Simulation summary

Within r²SCAN+rVV10, triclinic C16H32In2N4 (P-1) is found to have a ⟨V_Bader⟩(N) of 10.9 Å3, a ⟨V_Bader⟩(H) of 7.6 Å3, a ⟨V_Bader⟩(In) of 22.3 Å3 and a ⟨V_Bader⟩(C) of 9.3 Å3.
Holes in tetragonal zirconium iron palladium antimonide Zr2FePdSb2 (I-42d) was studied in r²SCAN + spin-orbit coupling (remark: The undoped crystal's own electrons and holes change the coefficient by 10 μV/K or more up to 10¹⁸ per cm³ at 600 K and up to 10¹⁹ at 900 K, and the second set's often at heavier doping and lower temperature too. Those values, of which some even have their sign reversed, hang on the gap, and on giving electrons and holes the same relaxation time. HSE06 gives these bands a gap of 1.12 eV), where its maximum S²σ/τ at 300 K equals 27 ×10¹⁰ W/(m K² s), its maximum S²σ/τ at 600 K equals 57 ×10¹⁰ W/(m K² s) and its maximum S²σ/τ at 900 K equals 71 ×10¹⁰ W/(m K² s).
Within HSE06, tetragonal ordered Cd0.25Hg0.5Zn0.25Te (I-4) is found to have a volume per atom of 33.6 Å^3/atom.
Within HSE06, cubic intermetallic Y4PdGa12 (Im-3m) is found to have a D(E) averaged from about 0.4 eV below to about 0.4 eV above EF of 0.218 states/eV per atom.
monoclinic intermetallic IrPdPt (C2/m) was studied in r²SCAN, where its Ir 5d contribution to N(EF) in states per eV per Ir atom equals 1.51, its Pd 4d contribution to N(EF) in states per eV per Pd atom equals 0.85 and its Pt 5d contribution to N(EF) in states per eV per Pt atom equals 1.03.
Within PBEsol, tetragonal intermetallic Ti4FeAu3 (P4/mmm) (ε_biax = -1.5% in the (110) plane) is found to have a volume per atom of 15.2 Å^3/atom.
orthorhombic intermetallic NbCu2 (Immm) was studied in r²SCAN, where its volume per atom equals 13.7 Å^3/atom.
Within r²SCAN, a self-trapped hole in stannite copper cadmium germanium selenide (I-42m) (remark: no self-trapped carrier was found) is found to have a polaron stabilization energy of 0.00 eV.
hexagonal gallium hafnium nitride GaHf3N2 (P63/mmc) was studied in r²SCAN, where its resistivity–mean free path product along the worst axis equals 27.2 ×10⁻¹⁶ Ω m².
Within PBEsol+DMFT, MnPd3Zn4 (P4/mmm) (-1% biaxial strain in the (001) plane) is found to have a largest long-lived d-shell local moment in the paramagnetic state of 2.856 μB and a maximum instantaneous local moment of a d shell of 3.118 μB.
tetragonal NiBa3N2O (P4/mmm) was studied in v2-sregTM, where its largest on-site spin moment equals 0.986 μB.
monoclinic calcium scandium tungsten oxide Ca2ScWO6 (C2/m) was studied in r²SCAN+U, where its electron DOS effective mass equals 2.2 mₑ, its CB effective density of states at 300 K equals 7.9e+19 per cm³, its energy separation to the next conduction band of the same spin equals 0.11 eV, its valence-band hole effective mass equals 6.2 mₑ, its mh* (DOS) equals 12 mₑ and its Nv at 300 K equals 1e+21 per cm³.